First-principles data

* YGe3(010) [Cmcm]/Hf3AlN(001) [Cmcm] stack: r²SCAN+rVV10 work of separation 3.19 J m⁻², minimum atom–atom distance between film and substrate 2.50 Å, V_CPD 0.90 eV
* TiN(001) on TiSi(001) (FeB structure): r²SCAN+rVV10 work of separation 2.13 J m⁻², adhesion energy Wad (capped at twice the metal's surface energy) 2.13 J m⁻², wetting angle 79 degrees, film–substrate separation 1.90 Å
* Fd-3m Si(100) on P212121 As2O5(100): r²SCAN+rVV10 work of separation 3.37 J m⁻², minimum atom–atom distance between film and substrate 1.56 Å, dipole-induced potential shift at the interface -1.30 eV
* Al(110) [Fm-3m]/Sc2Te3(001) [Fddd] stack: r²SCAN+rVV10 (remark: this method failed a lab check: work of separation) work of separation 0.65 J m⁻²
* CrSb(10-10) [P6_3/mmc]/TlBr(100) [Pm-3m] stack: r²SCAN+rVV10 (remark: this method failed a lab check: work of separation) work of separation 0.433 J m⁻²
* Bi(0001) [R-3m]/BiOCl(001) [P4/nmm] stack: r²SCAN+rVV10 (remark: this method failed a lab check: work of separation) work of separation 0.288 J m⁻²
* Na(100) [Im-3m]/V3Si(100) [Pm-3n] stack: r²SCAN+rVV10 work of separation 1.39 J m⁻², minimum atom–atom distance between film and substrate 3.00 Å, V_CPD -1.50 eV
* I4/mcm Mo5Si3(110) on P-3m1 SrMg2Bi2(0001): r²SCAN+rVV10 (remark: this method failed a lab check: work of separation) work of separation 1.60 J m⁻²
* WSe2(0001) [P6_3/mmc]/CdSe(0001)A [P6_3mc] stack: r²SCAN+rVV10 work of separation 0.33 J m⁻², minimum atom–atom distance between film and substrate 3.28 Å, dipole-induced potential shift at the interface -0.32 eV
* AlGaAs2(100) [P-4m2] [zincblende (110)]/AlInP2(112) [P-4m2] [zincblende (110)] stack, coincidence cell 3: r²SCAN+rVV10 work of separation 2.03 J m⁻², d_min across the interface 2.36 Å, dipole-induced energy shift at the interface 0.02 eV
* Im-3m W(100) on Fm-3m HfN(100): r²SCAN+rVV10 work of separation 6.60 J m⁻², minimum atom–atom distance between film and substrate 2.17 Å, V_CPD 2.02 eV
* Cmcm CsCuO(110) on I-42d AgAlTe2(101): r²SCAN+rVV10 work of separation 0.38 J m⁻², minimum atom–atom distance between film and substrate 2.19 Å, dipole-induced potential shift at the interface -1.72 eV
* Pt5Se4(001) [P2_1/c]/TiN(100) [Fm-3m] stack: r²SCAN+rVV10 work of separation 1.33 J m⁻², minimum atom–atom distance between film and substrate 2.52 Å, V_CPD 2.46 eV
* Pm-3m TiRe(110) on P63/mmc Lu(0001): r²SCAN+rVV10 work of separation 3.84 J m⁻², minimum atom–atom distance between film and substrate 2.79 Å, V_CPD 1.22 eV
* Ag(100) [Fm-3m]/La2O2S(0001) [P-3m1] stack: r²SCAN+rVV10 (remark: this method failed a lab check: work of separation) work of separation 0.75 J m⁻²
* C(0001) [P6_3/mmc]/CaGeN2(110) [I-42d] stack: r²SCAN+rVV10 (remark: this method failed a lab check: work of separation) work of separation 0.351 J m⁻²
* F-43m ZnSe(110) on F-43m CdTe(110): r²SCAN+rVV10 work of separation 0.15 J m⁻², minimum atom–atom distance between film and substrate 2.74 Å, dipole-induced potential shift at the interface 0.24 eV
* Pnma SrRuO3(010) on P4/mmm FePt(001): r²SCAN+rVV10 work of separation 4.61 J m⁻², minimum atom–atom distance between film and substrate 1.92 Å, V_CPD 0.20 eV
* Y2C(0001) [R-3m]/Ru7B3(0001) [P6_3mc] stack: r²SCAN+rVV10 work of separation 3.87 J m⁻², minimum atom–atom distance between film and substrate 2.81 Å, V_CPD -0.841 eV
* Dy2O3(110) [Ia-3]/Sr2SnS4(100) [Ama2] stack: r²SCAN+rVV10 work of separation 0.93 J m⁻², minimum atom–atom distance between film and substrate 2.31 Å, dipole-induced potential shift at the interface 0.06 eV
* Sr3SiO(100) [Pnma]/ZnAl2S4(110) [Fd-3m] stack: r²SCAN+rVV10 work of separation 1.11 J m⁻², minimum atom–atom distance between film and substrate 2.33 Å, dipole-induced potential shift at the interface -2.17 eV
* Cu(111) [Fm-3m]/LuPO4(100) [I4_1/amd] stack: r²SCAN+rVV10 (remark: this method failed a lab check: work of separation) work of separation 0.78 J m⁻²
* P3121 BeF2(10-10) on R-3c AlF3(01-12): r²SCAN+rVV10 work of separation 2.08 J m⁻², minimum atom–atom distance between film and substrate 1.55 Å, dipole-induced potential shift at the interface -1.10 eV
* Rh(001) on TiO2(110) (brookite structure): r²SCAN+rVV10 (remark: this method failed a lab check: a work of adhesion's change between two substrates) work of separation 1.65 J m⁻², adhesion energy Wad (capped at twice the metal's surface energy) 1.65 J m⁻², wetting angle 118 degrees
* Fm-3m KF(100) on Pnma Ba3GeO(010): r²SCAN+rVV10 work of separation 0.432 J m⁻², minimum atom–atom distance between film and substrate 2.60 Å, dipole-induced potential shift at the interface -1.06 eV
* Pnma Ir2Si(001) on I4/mcm CsN3(100): r²SCAN+rVV10 (remark: this method failed a lab check: work of separation) work of separation 0.683 J m⁻²
* CaCrO4(101) [I4_1/amd]/PtAs2(110) [Pa-3] stack: r²SCAN+rVV10 work of separation 0.44 J m⁻², minimum atom–atom distance between film and substrate 1.89 Å, dipole-induced potential shift at the interface 1.61 eV
* Bi2O2Se(101) [I4/mmm]/CuScO2(10-10) [P6_3/mmc] stack: r²SCAN+rVV10 work of separation 0.458 J m⁻², minimum atom–atom distance between film and substrate 2.24 Å, dipole-induced potential shift at the interface -0.400 eV
* SrNb2O6(010) [P2_1/c]/BP(110) [F-43m] stack: r²SCAN+rVV10 work of separation 1.07 J m⁻², minimum atom–atom distance between film and substrate 1.41 Å, dipole-induced potential shift at the interface -1.71 eV
* Zr3O(0001) [R-3c]/Mg2PN3(100) [Cmc2_1] stack: r²SCAN+rVV10 (remark: this method failed a lab check: work of separation) work of separation 1.99 J m⁻²
* Fm-3m Cu(111) on Fm-3m Li2Se(111): r²SCAN+rVV10 (remark: this method failed a lab check: work of separation) work of separation 0.676 J m⁻²
* HgCdO2(010) [C2/m]/MoTe2(0001) [P6_3/mmc] stack: r²SCAN+rVV10 work of separation 0.438 J m⁻², minimum atom–atom distance between film and substrate 3.14 Å, dipole-induced potential shift at the interface 0.219 eV